Compound, Space group, System, Functional, Remark, Result
CaWO4 (calcium wolframate), #88, O vacancy, r²SCAN with HSE06 band edges, further charges may be stable, 0–0 transition energy for electron capture starting from charge state +2 3.25 eV; relaxation energy for electron capture in charge state +2 1.45 eV; mean phonon energy E_ph for capture of an electron by the +2 charge state 51 meV; lower bound on the Huang–Rhys factor S for electron capture in charge state +2 28.8; classical electron capture barrier for charge state +2 0.55 eV; PL peak position for radiative electron capture by the +2 charge state 1.80 eV
cubic scandium sesquioxide, #206, C on the O site, DD-RSH-CAM, -, 0–0 transition energy for electron capture starting from charge state +3 3.68 eV; relaxation energy for electron capture in charge state +3 2.08 eV; PL peak position for radiative electron capture by the +3 charge state 1.60 eV; emission FWHM at 300 K for electron capture in charge state +3 0.84 eV
zincblende zinc telluride, -, Te interstitial, r²SCAN+rVV10 with HSE06 band edges, -, 0–0 transition energy for electron capture starting from charge state +1 1.93 eV; relaxation energy for electron capture in charge state +1 0.15 eV; mean phonon energy E_ph for capture of an electron by the +1 charge state 20 meV; lower bound on the Huang–Rhys factor S for electron capture in charge state +1 7.4; classical electron capture barrier for charge state +1 5.45 eV; PL peak position for radiative electron capture by the +1 charge state 1.79 eV
NaP, P212121, "Ge on P's site, site 4a at 0.15 0.18 0.12", r²SCAN with HSE06 band edges, -, 0–0 transition energy for electron capture starting from charge state 0 0.90 eV; relaxation energy for electron capture in charge state 0 0.23 eV; mean phonon energy E_ph for capture of an electron by the 0 charge state 23 meV; lower bound on the Huang–Rhys factor S for electron capture in charge state 0 9.8; classical electron capture barrier for charge state 0 0.51 eV; PL peak position for radiative electron capture by the 0 charge state 0.68 eV